Computed values

Ca3CuZn in C2/m, No. 12 was studied in DFT (r2SCAN), where its energy above the hull (EAH) equals 51 meV per atom, its cohesive energy equals 2.42 eV per atom, its density of states at the Fermi level equals 0.73 per eV per atom, its unrenormalised electronic heat capacity coefficient equals 8.65 mJ/(mol K²) and its density equals 2.98 g/cm³.
Within DFT (r2SCAN), Cr3Rh4Ga in I4/mmm is found to have an energy above the hull (EAH) of 29 meV per atom, a cohesive energy of 4.67 eV per atom, a density of states at the Fermi level of 0.99 per eV per atom, an unrenormalised electronic heat capacity coefficient of 18.56 mJ/(mol K²) and a density of 9.72 g/cm³.
Within DFT (r2SCAN), Mn4ZnC2P in P-6m2, No. 187 is found to have an energy above the hull (EAH) of 123 meV per atom, a cohesive energy of 4.26 eV per atom, a density of states at the Fermi level of 0.19 per eV per atom, an unrenormalised electronic heat capacity coefficient of 3.52 mJ/(mol K²) and a density of 6.43 g/cm³.
Ag6Se2F in C2/m, No. 12 was studied in DFT (r2SCAN), where its energy above the hull (EAH) equals 56 meV per atom, its cohesive energy equals 2.89 eV per atom, its density of states at the Fermi level equals 0.15 per eV per atom, its unrenormalised electronic heat capacity coefficient equals 3.24 mJ/(mol K²) and its density equals 8.51 g/cm³.
Within r²SCAN+rVV10, La2PBr2 in P-3m1, No. 164 is found to have an energy above the hull (EAH) of 0.0 meV per atom, a cohesive energy of 5.07 eV per atom, a density of states at the Fermi level of 0.33 per eV per atom, an unrenormalised electronic heat capacity coefficient of 3.95 mJ/(mol K²) and a density of 4.95 g/cm³.
W2Ru3Ir3 in Pm, No. 6 was studied in DFT (r2SCAN), where its energy above the hull (EAH) equals 0.0 meV per atom, its cohesive energy equals 7.33 eV per atom, its density of states at the Fermi level equals 0.41 per eV per atom, its unrenormalised electronic heat capacity coefficient equals 7.76 mJ/(mol K²), its density equals 18.23 g/cm³ and its formation energy with SOC equals -0.302 eV per atom.
BaAu2AsSe4 in I222, No. 23 was studied in r²SCAN+rVV10, where its energy above the hull (EAH) equals 120 meV per atom, its cohesive energy equals 3.57 eV per atom, its density of states at the Fermi level equals 0.43 per eV per atom, its unrenormalised electronic heat capacity coefficient equals 8.00 mJ/(mol K²), its density equals 6.94 g/cm³ and its formation energy with SOC equals -0.590 eV per atom.
Within DFT (r2SCAN), Rh2Zn2Ge in P4/mbm, No. 127 is found to have an energy above the hull (EAH) of 104 meV per atom, a cohesive energy of 3.93 eV per atom, a density of states at the Fermi level of 0.42 per eV per atom, an unrenormalised electronic heat capacity coefficient of 4.90 mJ/(mol K²) and a density of 9.05 g/cm³.
SnMoO4 in Cmmm was studied in DFT (r2SCAN), where its energy above the hull (EAH) equals 98 meV per atom, its cohesive energy equals 5.27 eV per atom, its density of states at the Fermi level equals 0.24 per eV per atom, its unrenormalised electronic heat capacity coefficient equals 3.42 mJ/(mol K²), its density equals 6.52 g/cm³ and its formation energy with SOC equals -1.887 eV per atom.
Within DFT (r2SCAN), Zr2IrSi2 in Immm, No. 71 is found to have an energy above the hull (EAH) of 34 meV per atom, a cohesive energy of 6.65 eV per atom, a density of states at the Fermi level of 0.54 per eV per atom, an unrenormalised electronic heat capacity coefficient of 6.35 mJ/(mol K²), a density of 8.56 g/cm³ and a formation energy with SOC of -1.078 eV per atom.
SrCa2Mg2 in P21/m, No. 11 was studied in DFT (r2SCAN), where its energy above the hull (EAH) equals 53 meV per atom, its cohesive energy equals 1.91 eV per atom, its density of states at the Fermi level equals 0.89 per eV per atom, its unrenormalised electronic heat capacity coefficient equals 10.50 mJ/(mol K²) and its density equals 2.00 g/cm³.
Ti2CuAl in P4/mmm, No. 123 was studied in DFT (r2SCAN), where its energy above the hull (EAH) equals 50 meV per atom, its cohesive energy equals 4.49 eV per atom, its density of states at the Fermi level equals 0.55 per eV per atom, its unrenormalised electronic heat capacity coefficient equals 5.16 mJ/(mol K²) and its density equals 5.11 g/cm³.